Calculated properties

## LaCuSnSe$_2$S (Cmcm)
DFT-r2SCAN results
VB1–VB2 splitting: 0.04 eV